First-principles data

crystal & symmetry & theory & result \\
\hline
Li5Si2B12 & P21/m & r2SCAN meta-GGA & volume 10.6 Å³ per atom \\
Ni2GaTe3 & P-3m1 & r2SCAN+rVV10 & field gradient Vzz (Ga) 1.92 ×10²¹ V/m²; field gradient's asymmetry (Ga) 0.00; quadrupole coupling size (Ga) 7.92 MHz; highest NQR line (Ga) 3.96 MHz; field gradient Vzz (Te) -6.31 ×10²¹ V/m²; field gradient's asymmetry (Te) 0.34 \\